TM gives CuK2BrCl6 in #139 a volume of the conventional unit cell (20 atoms) of 549.2 Å³.
r²SCAN predicts that Pt8IrFe2 in #12 has a cell volume V (Z = 2) of 324.7 Å³.